First-principles data

Calculations on TaMn3 (0001) (P3m1) with r2SCAN meta-GGA yield a surface energy per unit area of 2.32 J m⁻².
Calculations on Zr2V4Zn3C3 (C2/c) with r2SCAN meta-GGA yield a DOS at E_F of 0.45 per eV per atom.
Calculations on vanadium on InGaAs2(001) with r2SCAN with HSE06 band edges (remark: this method failed a lab check: a barrier's change between two contacts on one III–V crystal; this method failed a lab check: a barrier's change between two nitrides or other such compounds on Si or Ge) yield an electron barrier height of 0.0252 eV and a hole barrier height of 0.494 eV.
Calculations on Sn on Bi's site in BiScO4 (Cmmm) (in equilibrium with the phases into which the crystal would decompose) with r2SCAN with HSE06 band edges (remark: further charges may be stable) yield a formation energy for E_F in the middle of the band gap of 1.21 eV.
Calculations on Sr2Pd4SnBi3 (P-4m2) with r2SCAN+rVV10 yield a number of 6s electrons per bismuth atom in filled states of 1.7, a centre of gravity of the occupied Bi 6s states with respect to the Fermi energy of -11.34 eV, a number of 6p electrons per bismuth atom in filled states of 3.7 and a centre of gravity of the occupied Bi 6p states with respect to the Fermi energy of -3.10 eV.
Calculations on PbCdSn4S6 (P2/m) (P = 6 GPa) with DFT (PBEsol) yield a cell volume per atom of 21.6 A^3/atom.
With r2SCAN with HSE06 band edges, we obtain for interstitial O in BaTa2O6 (P-31m) (in the growth that favours it most) (remark: further charges may be stable) a formation energy (charge 0, Fermi level at VBM) of 1.82 eV, a formation energy (charge -1, Fermi level at VBM) of 4.50 eV and a formation energy (charge -2, Fermi level at VBM) of 7.20 eV.
Calculations on ordered Mg0.25Zn0.75O (R-3m) with SCAN (remark: doubtful: it includes the strain energy of another functional's geometry) yield a ΔH_f of -1.93 eV per atom.